| Crystal | Space group | Functional | Result |
|---|---|---|---|
| PbBe4O5 | P-421m | r2SCAN+rVV10 | conventional cell volume (20 atoms) 189.2 Å³ |
| Fr2TlInCl6 | Fm-3m | PBEsol+SOC | unit cell volume 1327 Å³; number of formula units Z 4 |
| Rb3NaAu2As2 | Pm | PET-MAD-S 1.6 (machine-learned potential) | unit-cell volume (8 atoms) 245.3 Å³ |
| Ca6La3Al2GaN3 | C2/m | PET-MAD-S 1.6 (machine-learned potential) | cell volume (30 atoms) 725.2 Å³; volume per atom 24.17 Å³ |
| MgSnAsP | I212121 | HSE | unit cell volume (Z = 4) 419.7 Å³ |
| Ga7PAs6 | R3m | GFN1-xTB (tight binding) | unit cell volume (hexagonal axes, Z = 3) 999.1 Å³ |
| rhombohedral Sb | R-3m | PBEsol+D3(BJ) | volume of the conventional unit cell (hexagonal axes) 168.2 Å³; number of atoms in the cell 6 |
| Pt3AuBi8 | R-3 | r²SCAN | cell volume V (hexagonal axes, 36 atoms) 954.6 Å³; volume per atom 26.52 Å³ |
| Y2W2O9 | P21/c | r²SCAN | unit cell volume (52 atoms) 629.7 Å³ |
| Ta2GaB | P63/mmc | r²SCAN | cell volume V (Z = 2) 118.7 Å³ |
| Zr4Cu4Si3GeAs4 | I-42m | GGA-PBEsol | unit-cell volume 507.9 Å³; number of formula units Z 2 |
| K4ZnPu3O12 | Im-3m | r2SCAN+U | volume of the conventional unit cell (Z = 2) 586.4 Å³ |